We ran LAK on orthorhombic Hf1 S4 Sn1 (Imma) and found that its cell volume V (24 atoms) is 576.6 Å³.